DFT results

Co2 Fe1 Ga1 (space group Fm-3m) by r2SCAN meta-GGA => cell volume (Z = 4) 182.4 Å³